When tetragonal NaN$_{3}$ (sodium azide) (#119) is calculated with r2SCAN, the mean atomic volume is 18.8 Å³ per atom.
We ran r²SCAN+rVV10 on monoclinic BCs$_{3}$Sb$_{2}$ (#14) and found that its mean atomic volume is 46.9 Å³ per atom.
We ran HSE06 on Mg3CdS4 (Pmn21) and found that its theoretical band gap is 3.86 eV.
When orthorhombic BaCu$_{2}$S$_{2}$ is calculated with an independent-particle absorption spectrum (r²SCAN+rVV10, shifted to HSE06's gap), the birefringence at 589 nm is 0.251, the refractive index at 589 nm is 3.04 and the theoretical offset of the absorption edge above E$_{g}$ is 0.15 eV.
We ran PBEsol on NbZr2TiN4 (P4/mmm) and found that its theoretical band gap is 0.00 eV.
We ran PBEsol on hcp lutecium and found that its electron-phonon resistivity at 300 K is 38.3 μΩ cm. Experimentally, it has a resistivity of 58.2 μΩ cm (hcp, 298 K).
When Ni2Cr2S5 (C2/m) is calculated with r2SCAN, the hole effective mass in the heaviest direction is 2.05 m_0, the energy separation between the highest and second-highest valence bands at the VBM k-point is 0.28 eV, the smallest vertical gap to the next band up among states near the conduction band edge is 0.06 eV and the minimum splitting between the top two valence bands near the VBM is 0.20 eV.
When orthorhombic B$_{2}$FeNiW$_{2}$ (#31) is calculated with r2SCAN, the shear modulus of elasticity is 183 GPa and the Young's modulus is 459 GPa.